First-principles data

CuIn3Sb2Te2 in P-4m2 was studied in DFT (PBEsol), where its cell volume equals 256.7 Å³ and its number of formula units Z equals 1.
Within DFT (r2SCAN), InGa2AsP2 in I-4m2 is found to have a unit-cell volume of 273.9 Å³ and a number of atoms in the cell of 12.
Within PBE+D3(BJ), cubic perovskite rubidium zinc fluoride in #221 is found to have a cell volume V (5 atoms) of 71.94 Å³ and a volume per atom of 14.39 Å³.
Within DFT (r2SCAN), Al2Zr2Zn in I4/mmm is found to have a cell volume of 181.4 Å³, a number of formula units Z of 2 and a volume per atom of 18.14 Å³.